Calculated properties

rev-vdW-DF2 gives GdAgGe [P-62m, hexagonal] a unit-cell volume of 188.8 Å³ and a number of atoms in the cell of 9.

PBE0 predicts that Mn₁₆GeSi₁₅O₄₈ [P1, triclinic] has a unit-cell volume of 932.8 Å³, a number of formula units Z of 1 and a volume per atom of 11.66 Å³.